Calculated properties

Cu2GeTe3 (space group Cmc2_1) by DFT-PBEsol → mean density of states in a window of roughly ±0.4 eV centred on E_F 0.303 states/eV per atom
HfPdSi (space group P2_1/m), neutral Si vacancy (next to 6 Hf and 3 Pd), simulation box of 36 atoms by HISS → mean density of states in a window of roughly ±0.4 eV centred on E_F 0.260 states/eV per atom
ZrTiTa4Mo6 (space group C2/m) by WC → mean density of states in a window of roughly ±0.4 eV centred on E_F 1.034 states/eV per atom
GePb11 (space group P31m) by DFT-PBEsol → mean density of states in a window of roughly ±0.4 eV centred on E_F 0.408 states/eV per atom
Pt2CoNi2Al3 (space group R3m) by hybrid DFT (HSE06) → mean density of states in a window of roughly ±0.4 eV centred on E_F 0.261 states/eV per atom, spin polarisation in the vicinity of the Fermi level -6.58 %, highest spin moment of any atom 2.334 μB
Ta2Mo5C3N4 (space group P-6m2), B replacing C (next to 3 Mo and 3 Ta), B doping level: 11.1% by HSE03 → mean density of states in a window of roughly ±0.4 eV centred on E_F 0.363 states/eV per atom
Sc6Al2N (space group Fm-3m), neutral H interstitial, 36-atom cell by DFT-PBEsol → mean density of states in a window of roughly ±0.4 eV centred on E_F 0.822 states/eV per atom
1T-PdTe2, B replacing Te, sublattice concentration 1/18 by HISS → mean density of states in a window of roughly ±0.4 eV centred on E_F 0.329 states/eV per atom
CdO (space group Fm-3m) by rVV10 → mean density of states in a window of roughly ±0.4 eV centred on E_F 0.337 states/eV per atom, ω_max(Γ) of the simulation cell 368.4 cm^-1
Co2Ga3 (space group P-3m1), Hg replacing Ga (11-fold site), Hg doping level: 11.1% by DFT-PBEsol → mean density of states in a window of roughly ±0.4 eV centred on E_F 0.849 states/eV per atom, spin polarisation in the vicinity of the Fermi level -6.48 %, M_tot per cell 0.682 μB, highest spin moment of any atom 0.183 μB
HfNi2Ga (space group Immm) by DFT (LDA) → mean density of states in a window of roughly ±0.4 eV centred on E_F 0.648 states/eV per atom
Y2Ag3 (space group I4/mmm) by r²SCAN+D3(BJ)-ATM+SOC → mean density of states in a window of roughly ±0.4 eV centred on E_F 0.585 states/eV per atom
Nb2VS6 (space group P-31m) by DFT (LDA) → mean density of states in a window of roughly ±0.4 eV centred on E_F 0.605 states/eV per atom, spin polarisation in the vicinity of the Fermi level 9.63 %, highest spin moment of any atom 0.818 μB
CuWS4 (space group P2/c) by DFT-PBEsol → mean density of states in a window of roughly ±0.4 eV centred on E_F 0.505 states/eV per atom
NiIn3 (space group P4_2/mnm) by DFT (LDA) (remark: doubtful: the average over energy may be far from the value at the Fermi level itself, and can even change the other way) → mean density of states in a window of roughly ±0.4 eV centred on E_F 0.492 states/eV per atom
ScTa2Fe3 (space group P4/mmm) by DFT-PBEsol → mean density of states in a window of roughly ±0.4 eV centred on E_F 0.735 states/eV per atom, spin polarisation in the vicinity of the Fermi level 41.28 %, ω_max(Γ) of the simulation cell 293.8 cm^-1, highest spin moment of any atom 0.829 μB
Au2Sn2Te3 (space group P2_1/c), lattice parameters set to Ag2Sn2Te3 values by optB88-vdW → mean density of states in a window of roughly ±0.4 eV centred on E_F 0.212 states/eV per atom
Ta4Ir4Al7Pb (space group Fmm2), two dopants in close proximity by DFT (r2SCAN) → mean density of states in a window of roughly ±0.4 eV centred on E_F 0.320 states/eV per atom
Y2VIr3 (space group R-3m) by DFT (r2SCAN) → mean density of states in a window of roughly ±0.4 eV centred on E_F 0.557 states/eV per atom
BaW2O4 (space group I4_1/amd) by SCAN+rVV10 → mean density of states in a window of roughly ±0.4 eV centred on E_F 0.711 states/eV per atom
Ta2Nb2MoP5 (space group P-6m2) by BEEF-vdW → mean density of states in a window of roughly ±0.4 eV centred on E_F 0.315 states/eV per atom
BaAuGa (space group P213), neutral Ba vacancy, 24-atom cell by r²SCAN-L → mean density of states in a window of roughly ±0.4 eV centred on E_F 0.505 states/eV per atom
CrRh2Sn (space group I4/mmm), +2% strain applied along the [110] axis by HSE03 → mean density of states in a window of roughly ±0.4 eV centred on E_F 0.393 states/eV per atom, highest spin moment of any atom 3.538 μB, elastic strain energy 4.420 meV per atom, uniaxial stress (+ tensile, − compressive) 4.401 GPa
RuIr6Ni (space group P4/mmm) by WC → mean density of states in a window of roughly ±0.4 eV centred on E_F 1.054 states/eV per atom